Computed values

According to r2SCAN+rVV10, 237Np Mössbauer spectroscopy of RbNpS2 (space group No. 166) has a Np IS vs. NpAl2 of 23 mm/s. According to DFT-r2SCAN, 237Np Mössbauer spectroscopy of Ra2SrNpO6 (space group No. 14) has a Np IS vs. NpAl2 of -63 mm/s. At the DFT-r2SCAN level, 237Np Mössbauer spectroscopy of RbNpCl5 (space group No. 15) shows a Np IS vs. NpAl2 of -3 mm/s. At the r2SCAN+rVV10 level, 237Np Mössbauer spectroscopy of Cs2PbNpS4 (space group No. 10) shows a Np IS vs. NpAl2 of -2 mm/s. According to DFT-r2SCAN, 237Np Mössbauer spectroscopy of Rb4NpPu3O12 (space group No. 139) has a Np IS vs. NpAl2 of -60 mm/s. According to DFT-r2SCAN, 237Np Mössbauer spectroscopy of LiBaNpN3 (space group No. 63) has a Np IS vs. NpAl2 of -46 mm/s. At the r2SCAN+rVV10 level, the 237Np Mössbauer spectrum of NpP2O6F2 (space group C2/m) shows a Np IS vs. NpAl2 of -8 mm/s. At the r2SCAN+rVV10 level, 237Np Mössbauer spectroscopy of Ba2AgNpSe5 (space group No. 36) shows a Np IS vs. NpAl2 of -6 mm/s. At the DFT-r2SCAN level, 237Np Mössbauer spectroscopy of Cs2NpNb3O12 (space group No. 166) shows a Np IS vs. NpAl2 of -83 mm/s, a signed quadrupole coupling constant (QCC) of Np of 5.57 mm/s, an electric field gradient V_zz at Np of 2.85 ×10²¹ V/m² and a neptunium electric field gradient (EFG) asymmetry parameter of 0.00.